Simulation summary

With r2SCAN+U, we obtain for FeI3 (R-3c) a total spin moment of 0.00 μB per formula unit. Calculations on V4CrGa3 (P4/mmm) with r²SCAN yield a total spin moment of 0.00 μB per formula unit. With r2SCAN+rVV10, we obtain for Tl3As2Cl9 (P-3m1) a total spin moment of 0.00 μB per formula unit. With PBEsol+U, we obtain for MgCd2Nd (Fm-3m) (remark: doubtful: the run may have ended in a false, metastable or unconverged electronic or spin state; another spin order may be lower) a total spin moment of 4.03 μB per formula unit.